Computed values

Crystal, Symmetry, Method, Result
Mn3As, Cmcm, r2SCAN meta-GGA, vibrational free energy (50 K) 30 meV/atom; vibrational free energy (100 K) 26 meV/atom; vibrational free energy (298 K) -22 meV/atom; vibrational free energy (600 K) -156 meV/atom; vibrational free energy (1000 K) -394 meV/atom
BiSbO3, P21/c, HSE06 hybrid DFT, calculated band gap 3.5 eV
ordered MgTe0.75S0.25, Cm, DFT-LDA, calculated band gap 1.7 eV
Ca2TiTaO6, P21/m, r2SCAN+U, mean Bader basin volume (Ca) 11.5 Å³; mean Bader basin volume (Ti) 8.1 Å³; mean Bader basin volume (Ta) 8.8 Å³; mean Bader basin volume (O) 13.2 Å³